Task: estimate the r²SCAN result for Ti₅Zn₂ (C2/m, No. 12).
Answer: theoretical band gap 0.0 eV

Q: What does r²SCAN give for Fe₅Al₃ (Im3̄m, No. 229)?
A: The volume is 12 Å³/atom.

Q: What does HSE06 give for LaAg₂O₄ (C2/c, No. 15)?
A: The theoretical band gap is 1.6 eV.

Q: What does r²SCAN give for Mn3Co3Si2 (R3m)?
A: The shear modulus is 112 GPa, the Young's modulus is 275 GPa, the Poisson ratio is 0.22, the density is 7.37 g/cm³, the hydrostatic bulk modulus is 166 GPa and the universal anisotropy index is 0.63.